Calculated properties

InSbTe3 (space group Cmc21) was studied in G₀W₀@r2SCAN, where its G₀W₀ onset energy for fast impact ionization by hot electrons equals 3.91 eV, its onset of fast hole impact ionization (II) in one-shot GW equals 2.9 eV, its one-shot GW lifetime of electrons 15 eV above the bottom of the conduction band equals 0.45 fs and its theoretical G0W0 band gap used for the impact ionization rates equals 1.12 eV.